At the PBEsol level, C40 Si2Ti (P6_222) shows a magnetic moment of 0.00 μB/formula unit.

According to HSE06, N2TeU2 (I4/mmm) has a magnetic moment of 4.0 μB/formula unit.

According to r2SCAN+rVV10, LiMgSe3Tl (Cm) has a magnetic moment of 0.00 μB/formula unit.

At the r2SCAN+rVV10 level, As3GaHf2 (P-4m2) shows a magnetic moment of 0.00 μB/formula unit.

According to PBE, CLaNi4 (P6/mmm) has a magnetic moment of 0.00 μB/formula unit.

According to r2SCAN, LaI3 (Cmcm) has a magnetic moment of 0.00 μB/formula unit.

At the PBEsol level, HfS8Ti2Zr (Pmm2) shows a magnetic moment of 0.27 μB/formula unit.

According to r2SCAN, CoNiO6TiZr (R3) (remark: another spin order may be lower) has a magnetic moment of 3.05 μB/formula unit.

According to r2SCAN, AuFe4 (I4/m) has a magnetic moment of 11.47 μB/formula unit.

According to r2SCAN, NaAg(CN)2 (C2/c) has a magnetic moment of 0.00 μB/formula unit.

At the r2SCAN level, C15 Fe2Y (Fd-3m) shows a magnetic moment of 3.70 μB/formula unit.

At the r2SCAN level, Mg2Ir5B2As (P4/mbm) shows a magnetic moment of 0.00 μB/formula unit.